crystal  space group  method  result
C₄H₈ClF₂NO₂  P2₁/c  r²SCAN+rVV10  Vzz at the N nucleus 2.58 ×10²¹ V/m²; asymmetry parameter of the electric field gradient at N 0.14; N quadrupolar coupling magnitude 1.28 MHz; highest N NQR frequency 1.00 MHz; Vzz at the Cl nucleus 5.01 ×10²¹ V/m²; asymmetry parameter of the electric field gradient at Cl 0.09
Ge1 In2 Pd5  Pbam  r2SCAN  Vzz at the In nucleus 6.60 ×10²¹ V/m²; asymmetry parameter of the electric field gradient at In 0.17; In quadrupolar coupling magnitude 123 MHz; highest In NQR frequency 20.5 MHz; Vzz at the Ge nucleus 7.79 ×10²¹ V/m²; asymmetry parameter of the electric field gradient at Ge 0.39
In1 N2 S1 Sc4  P6̄m2  r2SCAN  Vzz at the In nucleus -28.2 ×10²¹ V/m²; asymmetry parameter of the electric field gradient at In 0.00; In quadrupolar coupling magnitude 526 MHz; highest In NQR frequency 87.7 MHz; Vzz at the N nucleus 0.16 ×10²¹ V/m²; asymmetry parameter of the electric field gradient at N 0.00
C4 P1 Ti6  Cmcm  r2SCAN  Vzz at the P nucleus -2.38 ×10²¹ V/m²; asymmetry parameter of the electric field gradient at P 0.83
Nb1 Ru1 Ta1 V1  P4mm  r2SCAN  Vzz at the Ru nucleus -4.26 ×10²¹ V/m²; asymmetry parameter of the electric field gradient at Ru 0.00; Ru quadrupolar coupling magnitude 47.4 MHz; highest Ru NQR frequency 14.2 MHz
Cr1 Fe1 Rb1 Te3  P2₁/m  r²SCAN+rVV10  Vzz at the Cr nucleus 0.78 ×10²¹ V/m²; asymmetry parameter of the electric field gradient at Cr 0.52; Cr quadrupolar coupling magnitude 2.83 MHz; highest Cr NQR frequency 1.48 MHz
Al1 C1 Y1  Cmcm  r²SCAN+rVV10  Vzz at the Y nucleus -11.3 ×10²¹ V/m²; asymmetry parameter of the electric field gradient at Y 0.26; Vzz at the Al nucleus 2.35 ×10²¹ V/m²; asymmetry parameter of the electric field gradient at Al 0.05; Al quadrupolar coupling magnitude 8.35 MHz; highest Al NQR frequency 2.50 MHz
Cr1 Nb3 Ta4  P4/mmm  r2SCAN  Vzz at the Cr nucleus -1.45 ×10²¹ V/m²; asymmetry parameter of the electric field gradient at Cr 0.00; Cr quadrupolar coupling magnitude 5.27 MHz; highest Cr NQR frequency 2.63 MHz
Cl8 K2 Po1  C2/m  r²SCAN+rVV10  Vzz at the K nucleus 1.19 ×10²¹ V/m²; asymmetry parameter of the electric field gradient at K 0.64; K quadrupolar coupling magnitude 1.74 MHz; highest K NQR frequency 0.927 MHz; Vzz at the Po nucleus -2.38 ×10²¹ V/m²; asymmetry parameter of the electric field gradient at Po 0.13
Ag1 Fe1 Pd2  P4/mmm  r2SCAN  Vzz at the Ag nucleus -0.35 ×10²¹ V/m²; asymmetry parameter of the electric field gradient at Ag 0.00
Ca3Mg3In2  P-62m  r2SCAN  Vzz at the Ca nucleus 2.17 ×10²¹ V/m²; asymmetry parameter of the electric field gradient at Ca 0.53; Ca quadrupolar coupling magnitude 2.14 MHz; highest Ca NQR frequency 0.445 MHz; Vzz at the Mg nucleus 1.65 ×10²¹ V/m²; asymmetry parameter of the electric field gradient at Mg 0.26
Ag3 Mg1 Sc2  P4/mmm  r2SCAN  Vzz at the Sc nucleus -0.28 ×10²¹ V/m²; asymmetry parameter of the electric field gradient at Sc 0.00; Sc quadrupolar coupling magnitude 1.48 MHz; highest Sc NQR frequency 0.316 MHz; Vzz at the Mg nucleus -0.35 ×10²¹ V/m²; asymmetry parameter of the electric field gradient at Mg 0.00
Ag6 Ca2 Sr1  P6/mmm  r2SCAN  Vzz at the Sr nucleus 1.12 ×10²¹ V/m²; asymmetry parameter of the electric field gradient at Sr 0.00; Sr quadrupolar coupling magnitude 8.23 MHz; highest Sr NQR frequency 1.37 MHz; Vzz at the Ca nucleus -0.44 ×10²¹ V/m²; asymmetry parameter of the electric field gradient at Ca 0.00
ordered Ba₀.₈Sr₀.₂S  Immm  r²SCAN+rVV10  Vzz at the Sr nucleus 2.28 ×10²¹ V/m²; asymmetry parameter of the electric field gradient at Sr 0.80; Sr quadrupolar coupling magnitude 16.8 MHz; highest Sr NQR frequency 2.66 MHz
ordered Zr₃In₀.₅Ga₀.₅  Pm3̄  r2SCAN  Vzz at the Zr nucleus 10.5 ×10²¹ V/m²; asymmetry parameter of the electric field gradient at Zr 0.11; Zr quadrupolar coupling magnitude 44.8 MHz; highest Zr NQR frequency 13.4 MHz; Vzz at the In nucleus 0.00 ×10²¹ V/m²; Vzz at the Ga nucleus 0.00 ×10²¹ V/m²
Co2 In1 Y2  C2/c  r2SCAN  Vzz at the In nucleus -5.34 ×10²¹ V/m²; asymmetry parameter of the electric field gradient at In 0.51; In quadrupolar coupling magnitude 99.6 MHz; highest In NQR frequency 16.2 MHz
Ge3 Ni1 Y3  C2/m  r2SCAN  Vzz at the Ni nucleus -2.65 ×10²¹ V/m²; asymmetry parameter of the electric field gradient at Ni 0.51; Ni quadrupolar coupling magnitude 10.4 MHz; highest Ni NQR frequency 5.41 MHz
K2Pu2Cl7  Cmmm  r²SCAN+U  Vzz at the K nucleus 1.68 ×10²¹ V/m²; asymmetry parameter of the electric field gradient at K 0.07; K quadrupolar coupling magnitude 2.45 MHz; highest K NQR frequency 1.23 MHz
Br6 Ca1 Hf1  P3̄1m  r²SCAN+rVV10  Vzz at the Ca nucleus -2.02 ×10²¹ V/m²; asymmetry parameter of the electric field gradient at Ca 0.00; Ca quadrupolar coupling magnitude 2.00 MHz; highest Ca NQR frequency 0.428 MHz; Vzz at the Hf nucleus -3.62 ×10²¹ V/m²; asymmetry parameter of the electric field gradient at Hf 0.00
F10 Ra1 Se2  C2/c  r²SCAN+rVV10  Vzz at the Ra nucleus -9.04 ×10²¹ V/m²; asymmetry parameter of the electric field gradient at Ra 0.92; Vzz at the Se nucleus -19.7 ×10²¹ V/m²; asymmetry parameter of the electric field gradient at Se 0.10
Sb1 Sm1 Te1  P4/nmm  r²SCAN+rVV10  Vzz at the Sb nucleus -43.9 ×10²¹ V/m²; asymmetry parameter of the electric field gradient at Sb 0.00; Sb quadrupolar coupling magnitude 576 MHz; highest Sb NQR frequency 173 MHz
Sc2O(TeO3)2  C2/c  r2SCAN  Vzz at the Sc nucleus 3.43 ×10²¹ V/m²; asymmetry parameter of the electric field gradient at Sc 0.07; Sc quadrupolar coupling magnitude 18.3 MHz; highest Sc NQR frequency 3.91 MHz; Vzz at the Te nucleus -48.0 ×10²¹ V/m²; asymmetry parameter of the electric field gradient at Te 0.22
Ag1 La2 Zn16  R3m  r2SCAN  Vzz at the Ag nucleus -0.86 ×10²¹ V/m²; asymmetry parameter of the electric field gradient at Ag 0.00
SrAu2In  P63/mmc  r2SCAN  Vzz at the Sr nucleus -2.68 ×10²¹ V/m²; asymmetry parameter of the electric field gradient at Sr 0.00; Sr quadrupolar coupling magnitude 19.8 MHz; highest Sr NQR frequency 3.29 MHz; Vzz at the In nucleus 14.9 ×10²¹ V/m²; asymmetry parameter of the electric field gradient at In 0.00